Simulation summary

When Na$_{3}$CePr$_{2}$S$_{6}$ (C2/m) is calculated with r2SCAN+rVV10 (remark: 4f levels left out), the calculated least direct gap is 0.61 eV.

We ran DFT-r2SCAN on CsNa$_{3}$Hg$_{4}$F$_{12}$ (Im$\bar{3}$) and found that its field gradient's asymmetry (F) is 0.31.

We ran DFT-r2SCAN on Zn$_{3}$Be$_{2}$O$_{5}$ (Pmmm) and found that its net moment is 0.00 μB per atom.

Measurements on IrAsS (pyrite type, Pa-3) find a density of 10.23 g/cm³ (298 K, X-ray density). We ran r2SCAN+rVV10 on irarsite (IrAsS) (P2$_{1}$3) and found that its density is 10.22 g/cm³, its energy above competing phases is 5 meV/atom and its cohesive energy is 5.29 eV/atom.

We ran DFT-r2SCAN on PtIn5 (I4/mcm) and found that its states at the Fermi level per eV per atom of its element (Pt 5d) is 0.12, its states at the Fermi level per eV per atom of its element (In 5s) is 0.058 and its states at the Fermi level per eV per atom of its element (In 5p) is 0.13.

We ran PET-MAD-S 1.6 (machine-learned potential) on Ba2Ta2O7 (Imma) (+3.6% shear strain between [001] and [010]) and found that its energy relative to the unstrained cell is 5.590 meV/atom and its shear stress is 3.409 GPa.

When K$_{2}$TiH$_{2}$F$_{8}$ (P2$_{1}$/c) is calculated with DFT-r2SCAN, the energy above hull is 1 meV/atom, the cohesive energy is 4.35 eV/atom and the density is 2.58 g/cm³.

We ran DFT-HSE06 on N on O's site in Ag2SeO3 (P21/c) (site 4e at 0.31 0.22 0.81) and found that its transition level above valence band (+1/0) is 0.48 eV, its transition level below conduction band (+1/0) is 2.86 eV, its transition level above valence band (0/-1) is 1.27 eV and its transition level below conduction band (0/-1) is 2.08 eV.

When Rb$_{2}$NaNbSe$_{4}$ (Fddd) is calculated with r2SCAN+rVV10, the mean Bader charge (Rb) is 0.83 e, the mean Bader charge (Na) is 0.84 e, the mean Bader charge (Nb) is 1.66 e and the mean Bader charge (Se) is -1.04 e.

When Pt$_{5}$Cu$_{2}$ (C2/c) is calculated with DFT-r2SCAN, the mean Bader charge (Pt) is -0.17 e and the mean Bader charge (Cu) is 0.43 e.

We ran DFT-r2SCAN on Pd$_{3}$Cu$_{2}$Zn$_{4}$ (C2/m) and found that its absorption of a small sphere in water (400 to 700 nm) is 29 μm²/μm³ and its absorption of a small sphere in water (700 to 1350 nm) is 2.5 μm²/μm³.

We ran DFT-PBEsol on TiCo$_{5}$ (Cm) (+1.5% biaxial strain parallel to (010)) and found that its density of states within about 0.2 eV of the Fermi level is 0.958 states/eV per atom, its spin polarisation near the Fermi level is -28.48 %, its largest spin moment on one atom is 1.321 μB, its energy relative to the unstrained cell is 4.812 meV/atom and its mean in-plane stress, positive in tension is 4.824 GPa.

We ran DFT-HSE06 on CaPd$_{2}$Sb$_{2}$ (I4/mmm) and found that its calculated band gap with spin-orbit coupling is 0.00 eV.

When tetragonal Ba$_{2}$ZnN$_{2}$(001) with a hexagonal MoN(10$\bar{1}$0) overlayer is calculated with r2SCAN+rVV10, the shortest distance across is 1.93 Å.

When Ca$_{2}$Fe$_{2}$Si$_{2}$C (C2/m) is calculated with DFT-r2SCAN, the mean Bader charge (Ca) is 1.38 e, the mean Bader charge (Fe) is -0.13 e, the mean Bader charge (Si) is -0.62 e and the mean Bader charge (C) is -1.26 e.

When a random substitutional alloy of Mg$_{x}$Zn$_{1-x}$SiAs$_{2}$ (x = 0.1) (I$\bar{4}$2d) is calculated with DFT-r2SCAN, the mixing energy is 3.2 meV/atom, the interaction parameter is 0.144 eV per shared site, the density is 4.59 g/cm³ and the volume above Vegard's law is 0.0 %.

We ran r2SCAN+rVV10 on ML SnS in contact with TiS$_{2}$ and found that its unrelaxed work of separation is 0.406 J/m², its spacing is 2.956 Å, its work function of the contact is 5.918 eV and its change of vacuum level on adding the sheet is -0.949 eV.

We ran DFT-r2SCAN on La$_{3}$YN$_{4}$ (P2/c) and found that its bulk modulus is 134 GPa.

We ran DFT-r2SCAN on Sc2H4S (R-3m) and found that its absorption of a small sphere in water (400 to 700 nm) is 6.1 μm²/μm³ and its absorption of a small sphere in water (700 to 1350 nm) is 3.6 μm²/μm³.

When Gd$_{2}$GeMoO$_{8}$ (I$\bar{4}$) is calculated with DFT-r2SCAN, the calculated band gap is 2.80 eV.

When Zr2PdSi2 (Immm) is calculated with PBEsol+DMFT, the largest lasting moment of a d shell in the paramagnet is 0.026 μB, the largest instantaneous moment of a d shell is 0.794 μB and the mass enhancement of the quasiparticles is 1.006.

We ran DFT-HSE06 on Ba2Zn2SiSn (P-6m2) (remark: doubtful: it includes the strain energy of another functional's geometry) and found that its energy of formation is -0.48 eV per atom.

We ran DFT-r2SCAN on CrPS (P2$_{1}$3) and found that its log moment slope with log volume is 0.45 and its hydrostatic bulk modulus is 107 GPa.

When TaNb$_{2}$Si$_{6}$ (C222) is calculated with DFT-r2SCAN, the colour CIELAB (L*) is 77, the colour CIELAB (a*) is -3, the colour CIELAB (b*) is -2 and the colour CIELAB (C*) is 4.

We ran r2SCAN+rVV10 on PrH$_{2}$I (R$\bar{3}$m) and found that its hole mass (in the ab plane) is 0.28 m_e and its hole mass (along c) is 10 m_e.

When the point defect $\mathrm{Vac_{As}}$ in CdInAsS (R3m) is calculated with r2SCAN+rVV10 with HSE06 band edges (remark: further charges may be stable), the unpaired electrons (charge +1) is 0.00, the unpaired electrons (charge 0) is 1 and the unpaired electrons (charge -1) is 0.00.

We ran r2SCAN+rVV10 on InSnSiN$_{3}$ (P3m1) and found that its net moment is 0.00 μB per atom.

We ran DFT-r2SCAN on Al$_{5}$O$_{8}$ (P6$_{3}$mc) and found that its mean on site force constant (Al) is 296 N/m and its mean on site force constant (O) is 271 N/m.

We ran DFT-r2SCAN on Hf6MoPt (I4/mmm) and found that its colour CIELAB (L*) is 77, its colour CIELAB (a*) is 0.00, its colour CIELAB (b*) is -3 and its colour CIELAB (C*) is 3.

When the Pd$_{2}$Ga/AlN(0001) metal-semiconductor junction is calculated with DFT-r2SCAN, the interface energy is 2.14 J/m².

We ran DD-RSH-CAM on the point defect $\mathrm{H_{i}}$ in δ′-strontium metasilicate and found that its transition level above valence band (+1/-1) is 6.05 eV and its transition level below conduction band (+1/-1) is 2.71 eV.

We ran r2SCAN + SOC on n-type carriers in SbS$_{2}$ (C2/m) (remark: The undoped crystal's own electrons and holes change the coefficient by 10 μV/K or more up to 10¹⁸ per cm³ at 900 K, and the second set's often at heavier doping and lower temperature too. Those values hang on the gap, and on giving electrons and holes the same relaxation time. r2SCAN usually makes a gap too narrow. HSE06 gives these bands a gap of 1.34 eV) and found that its Seebeck coefficient at 900 K (doping 1e+18 per cm³) is -462 μV/K, its Seebeck coefficient at 900 K (doping 1e+19 per cm³) is -464 μV/K, its Seebeck coefficient at 900 K (doping 1e+20 per cm³) is -277 μV/K and its Seebeck coefficient at 900 K (doping 1e+21 per cm³) is -113 μV/K.